Calculated properties

At the r2SCAN level, Hg2K2SbSn (P-6m2) shows a ΔEf of -0.3 eV atom⁻¹.
At the r²SCAN+rVV10 level, Ag2Cd4PdRh (P4/mmm) shows a ΔEf of -0.2 eV atom⁻¹.
At the r2SCAN level, Ru4Ta5Y (P4/mmm) (without spin polarization) shows a ΔEf of -0.4 eV atom⁻¹.
At the r2SCAN level, Cr3InMg2S8 (R-3m) shows a ΔEf of -1.2 eV atom⁻¹.
According to HSE06, Li2AgBi (F-43m) has a ΔEf of -0.4 eV atom⁻¹.
At the HSE06 level, Cu8Na2Se5 (I4/mmm) shows a ΔEf of -0.4 eV atom⁻¹.
According to r2SCAN, B10HOs6Ru2 (P-3m1) has a ΔEf of -0.3 eV atom⁻¹.
According to PBEsol, GeHMgRh (P4/nmm) has a ΔEf of -0.3 eV atom⁻¹.
At the r2SCAN level, Ti2Ta3C3N2 (R3m) shows a ΔEf of -1.1 eV atom⁻¹.
According to SevenNet-l3i5 (machine-learned potential), CuF4Sc (R-3m) has a ΔEf of -2.8 eV atom⁻¹.
At the r2SCAN level, NaLi3Pb2 (Pnma) shows a ΔEf of -0.3 eV atom⁻¹.
According to r²SCAN+U, NiVF8 (Pc) has a ΔEf of -2.4 eV atom⁻¹.
According to r2SCAN, Au7Gd3Pd2 (P4/mmm) has a ΔEf of -0.6 eV atom⁻¹.
When AgCl (Fm-3m) is measured, the formation enthalpy is -127.07 kJ/mol (298.15 K). At the PBE level, TlI-type silver monochloride shows a ΔEf of -0.4 eV atom⁻¹.
According to r2SCAN, CsCuHfTe3 (Cmcm) has a ΔEf of -0.9 eV atom⁻¹.
At the r²SCAN+rVV10 level, beryllium arsenide (Be3As2) (I-42d) shows a ΔEf of -0.2 eV atom⁻¹.